{"formula": "ScTeCl", "sg": "C2/m, no. 12", "xc": "r²SCAN+rVV10", "volume of the unit cell (Z = 4) [Å³]": 341.9}